DFT results

When Sc2RhZn in P4/mmm is calculated with GGA-PBEsol, the cell volume is 68.61 Å³ and the number of formula units Z is 1. We ran GGA-PBEsol on cubic vanadium germanide (V7Ge) in No. 200 and found that its cell volume is 104.2 Å³ and its number of atoms in the cell is 8. We ran r2SCAN meta-GGA on monoclinic intermetallic Ta5Cr in No. 12 and found that its cell volume is 204.4 Å³ and its number of atoms in the cell is 12. We ran r2SCAN meta-GGA on monoclinic Sr2H3B5O11 in No. 5 and found that its cell volume (42 atoms) is 414.1 Å³. When monoclinic lutetium gold tantalum oxide (Lu3AuTa12O36) in No. 6 is calculated with r2SCANh, the cell volume (52 atoms) is 638.6 Å³. When monoclinic sodium calcium protactinium selenide (NaCa2PaSe4) in No. 10 is calculated with r2SCAN+rVV10, the cell volume is 205.3 Å³ and the number of atoms in the cell is 8. When rhombohedral Ga2B2N3Sb in No. 160 is calculated with r2SCAN+rVV10, the cell volume (hexagonal axes) is 277.5 Å³ and the number of formula units Z is 3. When La3Rh3Sn2Sb in Amm2 is calculated with GGA-PBEsol, the cell volume is 400.0 Å³ and the number of formula units Z is 2.